Simulation summary

Compound, Symmetry, Case, Method, Thermopower at 300 K for a doping level of 1e+18 cm⁻³ [μV K⁻¹], Thermopower at 300 K for a doping level of 1e+19 cm⁻³ [μV K⁻¹], Thermopower at 300 K for a doping level of 1e+20 cm⁻³ [μV K⁻¹], Thermopower at 300 K for a doping level of 1e+21 cm⁻³ [μV K⁻¹]
BiSiTe3, P-31m, holes, HSE06 with spin–orbit coupling, 341, 180, 98, 44